First-principles data

Within r2SCAN meta-GGA, Ca2Cu7Zn in P-4m2 is found to have a cell volume (Z = 1) of 163.6 Å³.
Within DFT (PBE), ScCrC₂ in P6₃/mmc, No. 194 is found to have a cell volume V of 82.56 Å³ and a number of formula units Z of 2.
NbOF₃ (niobium oxide trifluoride) in P2₁2₁2₁, No. 19 was studied in r2SCAN meta-GGA, where its volume of the unit cell (Z = 4) equals 266.0 Å³.
Within r2SCAN+rVV10, C11H15N5S in P-1 is found to have a volume of the unit cell (64 atoms) of 582.4 Å³.